## ZrTiN (Pmmn)
r²SCAN results
elastic stiffness C44: 76.0 GPa
elastic stiffness C55: 81.6 GPa
elastic stiffness C66: 111 GPa

## Zr4TaC4 (I4/m)
r²SCAN results
enthalpy of formation: -0.86 eV atom⁻¹

## Tb4GaSbS9 (Aea2)
BLYP results
enthalpy of formation: -1.57 eV atom⁻¹

## Cu2ZnSiSeS3 (Cm)
r²SCAN results
low-frequency dielectric constant: 9.5

## Sc4RuCo (P4/mmm)
LDA results
mean density of states in a window of roughly ±0.2 eV centred on EF: 0.842 states/eV per atom
spin polarization ratio near the Fermi energy: -3.96 %
largest local spin magnetic moment μ_spin: 0.246 Bohr magnetons

## Sc4RhAg3 (P4/mmm)
RPA@r²SCAN results
enthalpy of formation: -0.43 eV atom⁻¹

## YLuH2O2S2 (Pm)
SCAN results
optical absorption threshold at 10 per micron: 4.019 eV
R at 589 nm: 15.73 %
refractive index at a wavelength of 589 nm: 2.315
k (589 nm): 0.000
refractive index at a wavelength of 193 nm: 2.225
k (193 nm): 1.315

## BaAl4S7 (Pmn21), (100) surface, ending in BaS over AlS2, from the bulk band edges
HSE06 results
surface electron affinity: 1.89 eV

## Sr3MgZn3 (Cmcm)
r²SCAN results
V/N: 29.6 Å^3/atom

## Ga4NbO8 (C2/m)
r²SCAN results
net magnetic moment μ: 0.00 μB/atom

## Hf2ZrSe2Te4 (P3m1), -1.6% uniaxial strain along [11-20]
rVV10 results
lowest q = 0 optical phonon frequency ν_opt (minus sign if imaginary): 17.27 cm⁻¹

## Rb3OI (Pm-3m)
SevenNet-0 (machine-learned potential) results
remark: without LO-TO splitting
ω_max(Γ): 151 cm⁻¹

## AlTaO4 (I41md), F on O's site, site 8b at 0 0.2 0.25
r²SCAN with HSE06 band edges results
remark: further charges may be stable
emission linewidth at 300 K for hole capture by the 0 charge state: 0.72 eV

## KSnAs (P63mc), at 300 K
r²SCAN+rVV10 results
phonon thermal conductivity along the a axis: 4.0 W/(m·K)
κph ∥ b: 4.0 W/(m·K)
κ_lat (c axis): 2.2 W/(m·K)

## ZnAlCrS4 (Imma)
r²SCAN results
phonon free energy at 50 K: 48 meV per atom
phonon free energy at 100 K: 46 meV per atom
phonon free energy at 200 K: 35 meV per atom
phonon free energy at 298 K: 15 meV per atom
phonon free energy at 600 K: -87 meV per atom
phonon free energy at 1000 K: -279 meV per atom

## C6H18CaN2O7 (C2/c)
r²SCAN+rVV10 results
E above hull: 62 meV per atom
cohesive energy (E_coh): 4.34 eV atom⁻¹
volumetric mass density: 1.58 g/cm^3